Simulation summary

Crystal, Space group, Theory, Energy of formation [eV per atom]
Ta4CuGaC2 (tantalum copper gallium carbide), P-6m2, r2SCAN, -0.45